{"formula": "Nb3CoAl3Si2", "sg": "P-62m, no. 189", "xc": "HSE12", "cell volume (Z = 1) [Å³]": 129.4}
{"formula": "Nb3Ru4Cu", "sg": "I4/mmm", "xc": "HSE12", "cell volume (Z = 2) [Å³]": 237.1}
{"formula": "wurtzite AlAs", "xc": "PBE", "remark": "doubtful", "cell volume (Z = 2) [Å³]": 94.35}
{"formula": "tetragonal YC2", "xc": "r2SCAN", "cell volume [Å³]": 83.58, "number of atoms in the cell": 6, "volume per atom [Å³]": 13.93}
{"formula": "RbMn3CrO8", "sg": "Cm", "xc": "r2SCAN+rVV10", "cell volume [Å³]": 276.4, "number of formula units Z": 2}
{"formula": "ScSeS", "sg": "P2_1, no. 4", "xc": "r2SCAN", "cell volume (6 atoms) [Å³]": 125.2}
{"formula": "Ca2MgF6", "sg": "Immm, no. 71", "xc": "r2SCAN+rVV10", "cell volume [Å³]": 217.1, "number of formula units Z": 2, "volume per atom [Å³]": 12.06}
{"formula": "Zn4Te2SSe", "sg": "Amm2", "xc": "Stillinger-Weber (force field)", "cell volume [Å³]": 398.6, "number of formula units Z": 2}
{"formula": "RbIn3S5", "sg": "P2/m, no. 10", "xc": "HSE06", "cell volume (Z = 3) [Å³]": 681.2}
{"formula": "FeGaF5", "sg": "C2/m, no. 12", "xc": "SevenNet-0 (machine-learned potential)", "cell volume [Å³]": 186.3, "number of formula units Z": 2, "volume per atom [Å³]": 13.31}
{"formula": "SnSiGe2", "sg": "P-4m2", "xc": "GFN1-xTB (tight binding)", "cell volume [Å³]": 101.0, "number of atoms in the cell": 4}
{"formula": "Ta3Te4", "sg": "P6_3/m, no. 176", "xc": "PBEsol", "cell volume [Å³]": 351.9, "number of atoms in the cell": 14}
{"formula": "CaTa4O10", "sg": "P1, no. 1", "xc": "r2SCAN", "cell volume [Å³]": 184.0, "number of atoms in the cell": 15}
{"formula": "monoclinic HfO2", "xc": "MACE-MPA-0 (machine-learned potential)", "cell volume [Å³]": 141.0, "number of atoms in the cell": 12}
{"formula": "BaBi2Al2O7", "sg": "R32, no. 155", "xc": "MACE-MPA-0 (machine-learned potential)", "cell volume (hexagonal axes) [Å³]": 674.3, "number of formula units Z": 3, "volume per atom [Å³]": 18.73}
{"formula": "NiCu5", "sg": "C2/m, no. 12", "xc": "PBE", "cell volume (12 atoms) [Å³]": 140.2, "volume per atom [Å³]": 11.68}